DFT results

Formula, Space group, Method, Result
Sc4BSe3, "Cmmm, #65", DFT (PBEsol), cell volume (Z = 2) 295.4 Å³; volume per atom 18.46 Å³
BaCu2Al, "R-3m, #166", DFT-LDA, "unit cell volume (hexagonal axes, 12 atoms) 257.2 Å³; volume per atom 21.43 Å³"
SrPbSi, "Pnma, #62", DFT (PBEsol), conventional cell volume (12 atoms) 331.5 Å³
SrAg2Te2, "I4/mmm, #139", vdW-DF3-opt2, volume of the conventional unit cell (Z = 2) 272.1 Å³; volume per atom 27.21 Å³
HfSiO4, "Cmmm, #65", DFT (PBE), unit-cell volume 123.0 Å³; number of formula units Z 2
BaHgPb, "P63/mmc, #194", r2SCAN meta-GGA, unit cell volume 213.8 Å³; number of formula units Z 2
Cs2TlAs, "Amm2, #38", MACE-MPA-0 (machine-learned potential), volume of the unit cell 367.0 Å³; number of formula units Z 2
Ta6CrOsRu4, "Immm, #71", r2SCAN meta-GGA, cell volume (24 atoms) 373.0 Å³